Calculated properties

BeIn2Te4 (space group I-4) by rev-vdW-DF2 → conventional cell volume (14 atoms) 445.2 Å³